Calculated properties

We ran r²SCAN with HSE06 band edges on Dy on Mg's site in Mg2GaPN4 [Pmn21] (in the growth that favours it most) (remark: further charges may be stable) and found that its formation energy with Fermi level at valence band top (charge +1) is -0.71 eV and its formation energy with Fermi level at valence band top (charge -1) is 6.42 eV.

We ran r²SCAN with HSE06 band edges on Si on the Al site in Ag2Al2SeS3 [C2] (in the growth that favours it most) and found that its formation energy with Fermi level at valence band top (charge +1) is -0.88 eV and its formation energy with Fermi level at valence band top (charge -1) is 4.35 eV.

When C on P's site in Ba3Sn2P4 [P21/c] (site 4e at 0.47 0.07 0.28, in the growth that favours it most) is calculated with r²SCAN+rVV10 with HSE06 band edges, the formation energy with Fermi level at valence band top (charge -1) is 3.60 eV.

When N on O's site in BaSbO(BO3) [Pnma] (site 8d at 0.21 0.51 0.39, in the growth that favours it most) is calculated with r²SCAN with HSE06 band edges, the formation energy with Fermi level at valence band top (charge +1) is 2.37 eV, the formation energy with Fermi level at valence band top (charge 0) is 2.95 eV and the formation energy with Fermi level at valence band top (charge -1) is 4.74 eV.

When Cd on S's site in wurtzite CdS [P63mc] (in the growth that favours it most) is calculated with r²SCAN+rVV10 with HSE06 band edges, the formation energy with Fermi level at valence band top (charge +2) is -0.72 eV.

We ran r²SCAN with HSE06 band edges on interstitial V in sulvanite Cu3VS4 [P-43m] (in the growth that favours it most) and found that its formation energy with Fermi level at valence band top (charge 0) is 2.82 eV.

We ran r²SCAN with HSE06 band edges on interstitial O in ZnRh2O4 [Fd-3m] (in the growth that favours it most) (remark: further charges may be stable) and found that its formation energy with Fermi level at valence band top (charge 0) is 2.80 eV, its formation energy with Fermi level at valence band top (charge -1) is 5.34 eV and its formation energy with Fermi level at valence band top (charge -2) is 7.52 eV.

We ran r²SCAN with HSE06 band edges on Cr on Te's site in Ge(TeO3)2 [P21/c] (in the growth that favours it most) and found that its formation energy with Fermi level at valence band top (charge +2) is -0.34 eV, its formation energy with Fermi level at valence band top (charge +1) is 0.84 eV, its formation energy with Fermi level at valence band top (charge 0) is 3.13 eV, its formation energy with Fermi level at valence band top (charge -1) is 5.89 eV and its formation energy with Fermi level at valence band top (charge -2) is 10.54 eV.

We ran r²SCAN with HSE06 band edges on a Ge vacancy in Ge(SeO3)2 [P2_1/c] (in the growth that favours it most) and found that its formation energy with Fermi level at valence band top (charge -2) is 11.25 eV, its formation energy with Fermi level at valence band top (charge -3) is 14.06 eV and its formation energy with Fermi level at valence band top (charge -4) is 17.87 eV.

We ran r²SCAN with HSE06 band edges on Mg on the Li site in K2LiAlH6 [R-3m] (in equilibrium with the phases into which the crystal would decompose) and found that its formation energy with Fermi level at valence band top (charge +1) is -1.64 eV and its formation energy with Fermi level at valence band top (charge 0) is 1.96 eV.

We ran r²SCAN+rVV10 with HSE06 band edges on La on the Sr site in SrCa2Se3 [P-3m1] (in the growth that favours it most) and found that its formation energy with Fermi level at valence band top (charge +1) is -2.23 eV and its formation energy with Fermi level at valence band top (charge 0) is 0.69 eV.

We ran r²SCAN+rVV10 with HSE06 band edges on a Zn-on-Te antisite defect in zincblende zinc telluride (in the growth that favours it most) and found that its formation energy with Fermi level at valence band top (charge +2) is 1.19 eV, its formation energy with Fermi level at valence band top (charge +1) is 1.77 eV, its formation energy with Fermi level at valence band top (charge 0) is 2.67 eV, its formation energy with Fermi level at valence band top (charge -1) is 3.95 eV, its formation energy with Fermi level at valence band top (charge -2) is 5.78 eV and its formation energy with Fermi level at valence band top (charge -3) is 8.51 eV.

We ran r²SCAN+rVV10 with HSE06 band edges on Tb on the Sr site in Sr3ScP3 [P2_1/c] (site 4e at 0.31 0.74 0.79, in the growth that favours it most) and found that its formation energy with Fermi level at valence band top (charge +1) is -0.76 eV and its formation energy with Fermi level at valence band top (charge -1) is 3.89 eV.

When Sb on the Te site in ZnMoTeO6 [P2_12_12] (in the growth that favours it most) is calculated with r²SCAN+rVV10 with HSE06 band edges, the formation energy with Fermi level at valence band top (charge +1) is -0.54 eV and the formation energy with Fermi level at valence band top (charge -1) is 3.41 eV.

We ran r²SCAN+rVV10 with HSE06 band edges on La on the Sr site in SrAu2S2 [I4_1/amd] (in the growth that favours it most) (remark: further charges may be stable) and found that its formation energy with Fermi level at valence band top (charge +1) is -0.18 eV, its formation energy with Fermi level at valence band top (charge -1) is 4.28 eV and its formation energy with Fermi level at valence band top (charge -2) is 6.80 eV.

We ran r²SCAN with HSE06 band edges on Mn on Sc's site in Sc6WO12 [R-3] (in the growth that favours it most) (remark: further charges may be stable) and found that its formation energy with Fermi level at valence band top (charge +2) is -2.56 eV, its formation energy with Fermi level at valence band top (charge +1) is -1.88 eV and its formation energy with Fermi level at valence band top (charge -1) is 3.40 eV.

When the O self-interstitial in BaAlNbO5 [C2/c] (in the growth that favours it most) is calculated with r²SCAN with HSE06 band edges (remark: further charges may be stable), the formation energy with Fermi level at valence band top (charge +2) is -0.04 eV, the formation energy with Fermi level at valence band top (charge +1) is 0.79 eV, the formation energy with Fermi level at valence band top (charge 0) is 1.99 eV, the formation energy with Fermi level at valence band top (charge -1) is 4.78 eV and the formation energy with Fermi level at valence band top (charge -2) is 7.44 eV.

When C on the O site in Y3O4Br [Cmcm] (site 8f at 0 0.27 0.09, in the growth that favours it most) is calculated with r²SCAN with HSE06 band edges (remark: further charges may be stable), the formation energy with Fermi level at valence band top (charge +4) is -4.98 eV, the formation energy with Fermi level at valence band top (charge +3) is -3.85 eV, the formation energy with Fermi level at valence band top (charge +2) is -1.98 eV, the formation energy with Fermi level at valence band top (charge +1) is 0.56 eV, the formation energy with Fermi level at valence band top (charge 0) is 3.80 eV and the formation energy with Fermi level at valence band top (charge -1) is 7.21 eV.

We ran r²SCAN with HSE06 band edges on an Ag vacancy in Ag2HgGeS4 [Pc] (site 2a at 0.23 0.32 0.75, in the growth that favours it most) (remark: further charges may be stable) and found that its formation energy with Fermi level at valence band top (charge +1) is 0.86 eV and its formation energy with Fermi level at valence band top (charge -1) is 1.10 eV.

We ran r²SCAN+rVV10 with HSE06 band edges on Li on Mg's site in Mg4TeSe2S [P-4m2] (site 2g at 0 0.5 0.15, in the growth that favours it most) (remark: further charges may be stable) and found that its formation energy with Fermi level at valence band top (charge 0) is 0.66 eV and its formation energy with Fermi level at valence band top (charge -1) is 1.76 eV.

We ran r²SCAN with HSE06 band edges on interstitial O in orthorhombic LaYO3 [Pnma] (in the growth that favours it most) (remark: further charges may be stable) and found that its formation energy with Fermi level at valence band top (charge 0) is 1.61 eV, its formation energy with Fermi level at valence band top (charge -1) is 4.04 eV and its formation energy with Fermi level at valence band top (charge -2) is 5.98 eV.

We ran r²SCAN with HSE06 band edges on a S-on-O antisite defect in Dy2OS2 [P2_1/c] (in the growth that favours it most) and found that its formation energy with Fermi level at valence band top (charge 0) is 1.72 eV.

When F on O's site in Cu2WO4 [P-1] (site 2i at 0.49 0.45 0.66, in the growth that favours it most) is calculated with r²SCAN with HSE06 band edges, the formation energy with Fermi level at valence band top (charge +1) is 0.02 eV, the formation energy with Fermi level at valence band top (charge 0) is 1.42 eV and the formation energy with Fermi level at valence band top (charge -1) is 3.31 eV.

When a P vacancy in AgScP2Se6 [P-31c] (in the growth that favours it most) is calculated with r²SCAN+rVV10 with HSE06 band edges, the formation energy with Fermi level at valence band top (charge +1) is 0.94 eV, the formation energy with Fermi level at valence band top (charge 0) is 1.94 eV and the formation energy with Fermi level at valence band top (charge -1) is 3.12 eV.

When F on the O site in Cs3IO5 [Cmcm] (site 8g at 0.19 0.75 0.25, in equilibrium with the phases into which the crystal would decompose) is calculated with r²SCAN with HSE06 band edges, the formation energy with Fermi level at valence band top (charge +1) is -0.41 eV, the formation energy with Fermi level at valence band top (charge 0) is 1.25 eV and the formation energy with Fermi level at valence band top (charge -1) is 3.66 eV.

We ran r²SCAN with HSE06 band edges on Mg on the Lu site in Lu5GaS9 [P-1] (site 2i at 0.25 0.49 0.01, in the growth that favours it most) (remark: further charges may be stable) and found that its formation energy with Fermi level at valence band top (charge +1) is 1.79 eV, its formation energy with Fermi level at valence band top (charge 0) is 1.51 eV and its formation energy with Fermi level at valence band top (charge -1) is 1.83 eV.

When H at an interstitial site in In2TeSe2 [I4_1md] (in the growth that favours it most) is calculated with r²SCAN+rVV10 with HSE06 band edges (remark: further charges may be stable), the formation energy with Fermi level at valence band top (charge +1) is 0.37 eV and the formation energy with Fermi level at valence band top (charge -1) is 3.44 eV.

We ran r²SCAN with HSE06 band edges on a Nb vacancy in Nb2Ir2GaSb [I-42d] (in the growth that favours it most) and found that its formation energy with Fermi level at valence band top (charge +1) is 2.75 eV, its formation energy with Fermi level at valence band top (charge 0) is 3.33 eV, its formation energy with Fermi level at valence band top (charge -1) is 3.98 eV, its formation energy with Fermi level at valence band top (charge -2) is 4.64 eV and its formation energy with Fermi level at valence band top (charge -3) is 5.45 eV.

When Br on C's site in C [Fd-3m] (in the growth that favours it most) is calculated with r²SCAN with HSE06 band edges, the formation energy with Fermi level at valence band top (charge +3) is 14.89 eV, the formation energy with Fermi level at valence band top (charge +2) is 15.27 eV, the formation energy with Fermi level at valence band top (charge +1) is 16.87 eV, the formation energy with Fermi level at valence band top (charge 0) is 19.92 eV, the formation energy with Fermi level at valence band top (charge -1) is 24.03 eV and the formation energy with Fermi level at valence band top (charge -2) is 29.38 eV.

We ran r²SCAN+rVV10 with HSE06 band edges on interstitial H in Ba3Sb2S7 [C2/c] (in the growth that favours it most) and found that its formation energy with Fermi level at valence band top (charge +1) is 0.06 eV and its formation energy with Fermi level at valence band top (charge -1) is 2.53 eV.

When a Se vacancy in AgGaSeS [I2_12_12_1] (in the growth that favours it most) is calculated with r²SCAN with HSE06 band edges, the formation energy with Fermi level at valence band top (charge +2) is 0.43 eV, the formation energy with Fermi level at valence band top (charge +1) is 1.81 eV, the formation energy with Fermi level at valence band top (charge 0) is 1.69 eV, the formation energy with Fermi level at valence band top (charge -1) is 3.13 eV and the formation energy with Fermi level at valence band top (charge -2) is 4.95 eV.

When Sc vacancy in Li2ScIO6 [R3] (in equilibrium with the phases into which the crystal would decompose) is calculated with r²SCAN with HSE06 band edges, the formation energy with Fermi level at valence band top (charge +1) is 2.90 eV, the formation energy with Fermi level at valence band top (charge 0) is 4.70 eV, the formation energy with Fermi level at valence band top (charge -2) is 7.57 eV and the formation energy with Fermi level at valence band top (charge -3) is 9.35 eV.